Simulation summary

Mg5Ag4Zn2 in P-1, #2; DFT (r2SCAN); permittivity at 633 nm (ε1): -12; permittivity at 633 nm (ε2): 28
Ru2Rh in Cm; DFT (r2SCAN); permittivity at 633 nm (ε1): -9.0; permittivity at 633 nm (ε2): 51